First-principles data

Ba3O20Si4TeZn6 (No. 12) by HSE06 => calculated min. direct gap 4.82 eV, calculated band-gap energy (incl. SOC) 4.71 eV, calculated minimum direct band gap with spin-orbit coupling 4.82 eV [measured: Ba3O20Si4TeZn6 (monoclinic): band gap = 4.4 eV]